Simulation summary

formula & symmetry & case & functional & remark & E$_{vac}$ − E$_{F}$ [eV] \\
\hline
Sn$_{2}$GaNb$_{5}$(010) surface & C2/c & 10.6 Å thick film & r2SCAN meta-GGA & - & 4.31 \\
Ca3Ni2Ga4 & C2/m & (010) surface, 4.3 Å film & HSE06 hybrid DFT & - & 2.90 \\
Pd$_{4}$SiSb(210) surface & Pnma & - & r2SCAN meta-GGA & - & 4.75 \\
Cu$_{4}$BaTlSe$_{4}$(111) surface & Cmmm & - & r2SCAN meta-GGA & - & 4.95 \\
Al$_{4}$GaAg$_{2}$(11-20) surface & R-3m & 4.5 Å thick film & DFT (PBEsol) & - & 4.32 \\
Bi$_{10}$Ca$_{11}$(101) surface & I4/mmm & top layer a half layer of Ca, then Ca & r2SCAN+rVV10 & - & 3.41 \\
Nb$_{2}$CrSe$_{4}$(40-1) surface & C2/m & top layer Se, then Nb & r2SCAN meta-GGA & - & 5.14 \\
Ag3Sb & Pmm2 & (010) surface, ending in AgSb over 2 Ag & r2SCAN meta-GGA & - & 4.36 \\
Y$_{3}$As$_{2}$Te(0001) surface & P-3m1 & top layer a half layer of Te, then Y & r2SCAN+rVV10 & - & 4.47 \\
CuNiHfSi$_{2}$(001) surface & I-4m2 & top layer a half layer of NiCu, then Si & r2SCAN meta-GGA & - & 4.02 \\
Au$_{3}$Ni(110) surface & P4/mmm & 4.1 Å thick film & HSE06 hybrid DFT & doubtful & 5.15 \\
PtFe$_{5}$(021) surface & Cmmm & - & r2SCAN meta-GGA & - & 3.94 \\
Zn$_{3}$Pd(111) surface & Pm-3m & 8.8 Å thick film & HSE06 hybrid DFT & - & 4.68 \\
NiMn$_{3}$(10-10) surface & P6$_{3}$/mmc & top layer MnNi, then 2 Mn & r2SCAN meta-GGA & - & 4.55 \\
Ga$_{6}$Ce(100) surface & P4/nbm & top layer 2 Ga, then 2 Ga & r2SCAN meta-GGA & - & 4.20 \\
Ta2NbAu2 & I4/mmm & (001) surface & r2SCAN meta-GGA & - & 4.80 \\